First-principles data

When Ag6HgGa [#123] is calculated with PET-MAD-S 1.6 (machine-learned potential), the unit cell volume is 141.2 Å³ and the number of formula units Z is 1.